Calculated properties

Cs2Cu2PaS4 (space group C2/m); r2SCAN+rVV10 shifted to the HSE06 gap; calculated absorption onset relative to the band gap: 0.22 eV; photon energy at which the direct absorption coefficient reaches 10 μm⁻¹: 1.75 eV; ideal PCE at 0.5 μm absorber thickness (direct transitions only): 26.4 %
Ag3Mg2PtO6 (space group C2/m), T/K = 600; r2SCAN; phonon frequency below which 50% of the heat is carried for a grain size of 100 nm: 75 cm⁻¹; phonon frequency below which 90% of the heat is carried for a grain size of 100 nm: 270 cm⁻¹
Cs2LiGaAs2 (space group Ibam); r2SCAN+rVV10; Li quadrupolar coupling constant CQ (absolute value): 0.128 MHz; highest Li NQR frequency: 0.065 MHz; EFG Vzz (Ga): -0.67 ×10²¹ V/m²; η of the EFG at Ga: 0.60; Ga quadrupolar coupling constant CQ (absolute value): 2.75 MHz; highest Ga NQR frequency: 1.46 MHz
CuCrZrS4 (space group P2/m); r2SCAN; elastic stiffness C46: 13.2 GPa
4H-SiC (space group P6_3mc), complex of a vacancy on the silicon sublattice and vanadium incorporated on the silicon sublattice; HSE06 (remark: V_Si–v_Si(-4) may not be converged; V_Si–v_Si can rearrange into a lower defect); (−3/−4) thermodynamic transition level above the valence band edge: 3.01 eV; (−3/−4) thermodynamic transition level below the conduction band edge: 0.13 eV
Ca6S5Se (space group C2/m); PET-OMAD-S (machine-learned potential); lowest optical-branch frequency at the BZ center (negative for an imaginary mode): 123.3 cm⁻¹
Co2Ni2Ir (space group C2/m); r2SCAN; elastic shear modulus: 97.6 GPa; E: 258 GPa; transverse contraction ratio: 0.32; mass density: 12.3 g/cc; bulk modulus B: 239 GPa; universal elastic anisotropy (AU): 1.3
Rb2CuVCl6 (space group P-3m1); r2SCAN+U+rVV10; effective mass of holes in the a–b plane: 11 mₑ; effective mass of holes in the c direction: 23 mₑ
Cu2HgSiTe3Se (space group Cm), Si vacancy; r2SCAN+rVV10 with HSE06 band edges (remark: further charges may be stable); (+2/0) thermodynamic transition level above the valence band edge: 0.06 eV; (+2/0) thermodynamic transition level below the conduction band edge: 0.65 eV; (0/−3) thermodynamic transition level above the valence band edge: 0.66 eV; (0/−3) thermodynamic transition level below the conduction band edge: 0.05 eV
Mn3Pt5 (space group Cmmm); r2SCAN; ρλ along the worst axis: 17.4 ×10⁻¹⁶ Ω m²; degree of spin polarization of the current: 30 %
La2Ge2Te (space group R-3m); r2SCAN; density of states within about 0.2 eV of the Fermi energy: 0.380 states/eV per atom
BiGeSbO6 (space group P-31c), T/K = 300; r2SCAN; a-axis lattice thermal conductivity: 6.9 W/(m·K); κL along b: 6.9 W/(m·K); κ_lat (c axis): 4.9 W/(m·K)